DFT results

formula & space group & method & f-electron excitation energy to the unoccupied bands in the Hubbard-I approximation [eV] \\
\hline
rhombohedral ytterbium niobium nitride (YbNbN$_{2}$) & No. 166 & DFT (PBEsol) & 5.7 \\
tetragonal rubidium ytterbium lutetium fluoride (RbYbLuF$_{6}$) & No. 107 & DFT (PBEsol) & 2.6 \\